Within r²SCAN, the 197Au Mössbauer spectrum of CsCl-type CsAu (Pm-3m) is found to have a quadrupole splitting ΔEQ of Au of 0.00 mm/s.